First-principles data

orthorhombic WIr3 (space group Pmmn, no. 59) was studied in r²SCAN, where its unscreened Drude plasma frequency ħω_p equals 4.40 eV, its minimum unscreened plasma energy over polarizations equals 4.21 eV, its percentage of solar radiation absorbed by an opaque slab equals 39 %, its visible transmittance T_vis at a film thickness of 10 nm equals 10 %, its hyperbolic spectral bandwidth Δ(ħω) equals 0.00 eV and its mean ε2 over 800–2500 nm (interband only, no Drude term) equals 38.
tetragonal CrNi2Ir (space group I-4m2, no. 119) was studied in r²SCAN, where its g(E_F) equals 0.79 per eV per atom.